DFT results

Crystal & Space group & Method & Valence-band density-of-states effective mass [m₀] & Effective density of states at the valence band edge at 300 K [per cm³] & ΔE(VB1–VB2) [eV] \\
\hline
InIrH6 & No. 5 & r2SCAN+rVV10 & 0.72 & 1.5e+19 & 0.19 \\
ScLiBr4 & No. 10 & r2SCAN+rVV10 & 2.9 & 1.2e+20 & 0.00 \\
ordered RhSBr0.5Cl0.5 & No. 8 & r2SCAN+rVV10 & 2.8 & 1.2e+20 & 0.28 \\